DFT results

At the HSE06 hybrid DFT level, interstitial calcium (Caᵢ) in CaMgSi (calcium magnesium silicide) (No. 62) (remark: further charges may be stable) shows a transition level above valence band (+2/+1) of 0.24 eV, a transition level below conduction band (+2/+1) of 0.05 eV, a transition level above valence band (+1/0) of 0.28 eV and a transition level below conduction band (+1/0) of 0.01 eV. At the r2SCAN meta-GGA level, ZnGeAs₂ (zinc germanium arsenide) (No. 160) (remark: metallic, and in good metals electrons carry most of the heat) shows a bulk over shear modulus of 1.97, a longitudinal sound speed of 4.57 km/s, a transverse sound speed of 2.51 km/s, a mean sound speed of 2.80 km/s, a Debye temperature of 294 K and a minimum lattice thermal conductivity of 0.66 W/(m K). As measured, ZnGeAs2 (I-42d) has a transverse speed of sound of 2.73 km/s and a Debye temperature of 263 K (from elastic constants).